DFT results

| Formula | Space group | Theory | Enthalpy of formation [eV atom⁻¹] |
|---|---|---|---|
| orthorhombic Ba2CaCu2AuO7 | Pmmm | r2SCAN+rVV10 | -1.79 |
| NaHgCl2 | P4/mmm | AM05 | -0.97 |